Simulation summary

r2SCAN meta-GGA run on 4H-silicon carbide (P6_3mc, no. 186), Si-on-C antisite defect complexed with a P substitutional on C finished: lowest energy found relative to the nearest pair (charge +1, 4.35 Å apart) = 0.02 eV, lowest energy found relative to the nearest pair (charge +1, 4.36 Å apart) = -0.04 eV